Formula	Space group	Case	Method	Remark	Result
orthorhombic Cr$_2$O	Pbcn, no. 60	-	LDA+U+SOC	-	density of states within about 0.4 eV of the Fermi level 0.962 states/eV per atom
trigonal In$_3$AgLa$_2$	P3m1, no. 156	-	DFT (r2SCAN)	-	volume 27.9 Å³ per atom
rhombohedral SnCuGe$_2$O$_6$	R3, no. 146	-	vdW-DF3-opt2	-	volume 11.7 Å³ per atom
TiN (100) on a SrTiO$_3$ (100) substrate	-	-	r²SCAN+rVV10	-	shortest distance across 2.00 Å; interface dipole -1.09 eV
Ra2YbTaO6	Fm-3m	-	hybrid DFT (HSE06)	-	calculated least direct gap 4.76 eV
ZrTaPt6	P63/mmc	-	DFT (r2SCAN)	-	spin polarisation of the current, negative for the minority spin 0.00 %; lowest plasma frequency of any direction 2.01 eV; highest plasma frequency of any direction 2.77 eV; resistivity times mean free path 28.3 10⁻¹⁶ Ω m²; resistivity times mean free path, along the best axis 22.7 10⁻¹⁶ Ω m²; resistivity times mean free path, along the worst axis 56.1 10⁻¹⁶ Ω m²
monoclinic NpInK$_2$Br$_8$	P2/m, no. 10	-	r²SCAN+rVV10	-	volume 35.5 Å³ per atom
triclinic GaInK$_2$S$_4$	P1, no. 1	(2,2) superlattice	PET-OMat-S (machine-learned potential)	-	shear modulus (Hill average) 4.65 GPa; Young's modulus (Hill average) 12.12 GPa; Poisson's ratio (Hill average) 0.302; longitudinal speed of sound in a polycrystal 2.618 km/s; transverse speed of sound in a polycrystal 1.393 km/s; elastic Debye temperature 143.2 K
triclinic CoCuNaF$_5$	P$\bar{1}$, no. 2	-	r²SCAN+U	-	net magnetic moment 0.25 μB per atom
monoclinic In$_2$PbTl$_2$I$_6$	C2/m, no. 12	-	r²SCAN+rVV10	-	energy above hull 51 meV/atom; cohesive energy 2.59 eV/atom; density 5.70 g/cm³; formation energy with spin-orbit coupling -0.548 eV/atom
trigonal Ag$_2$ErDyO$_4$	P$\bar{3}$m1, no. 164	-	hybrid DFT (HSE06)	4f levels left out	calculated band gap 3.73 eV
orthorhombic Cu$_2$Rb$_2$STe	Amm2, no. 38	+1.5% uniaxial strain parallel to [010]	DFT (PBEsol)	-	energy relative to the unstrained cell 0.188 meV/atom; uniaxial stress, positive in tension 0.276 GPa